DFT results

Crystal, Space group, Functional, Magnetic moment [μB per formula unit]
K3Sc2V3O12, C2/c, r2SCAN, 0.00
Ba3Zn3N4, P4/mmm, r2SCAN, 0.00
Co20Ga3B6, Fm-3m, r2SCAN, 23.64
Ba2PdCu, Pmmn, r2SCAN, 0.00
RbMnCl4, R-3, PBE, 4.00
SrBr2, P4_2/mnm, r2SCAN, 0.00
TaNi9In2, P4/mmm, r2SCAN, 0.7
La2RhIn8, P4/mmm, r2SCAN, 0.00
Mo2SBr2, Cmcm, r2SCAN+rVV10, 0.00
V20PdSi4C7, Cmm2, r2SCAN, 0.00
FeCN3H6Se2, P-1, r2SCAN+rVV10, 0.00
NiAg, R-3m, LDA, 0.14